{"compound": "Sn4OS3", "space_group": "Pmn2_1", "method": "r2SCAN+rVV10", "heat of formation [eV atom⁻¹]": -0.6}
{"compound": "Sr2CoO4", "space_group": "I4/mmm", "method": "r2SCAN+U", "Js [T]": 0.38, "spin polarization of the density of states at the Fermi level [%]": 100}
{"compound": "CuMnCrS4", "space_group": "Imma", "method": "r2SCAN", "copper 3d density of states at the Fermi energy per eV per copper atom": 0.23, "manganese 3d density of states at the Fermi energy per eV per manganese atom": 0.20, "chromium 3d density of states at the Fermi energy per eV per chromium atom": 0.064, "sulfur 3p density of states at the Fermi energy per eV per sulfur atom": 0.20}
{"compound": "Ca2LaPd", "space_group": "Pnma", "method": "r2SCAN", "average QTAIM atomic volume of Ca [Å^3]": 18.8, "average QTAIM atomic volume of La [Å^3]": 45.6, "average QTAIM atomic volume of Pd [Å^3]": 45.6}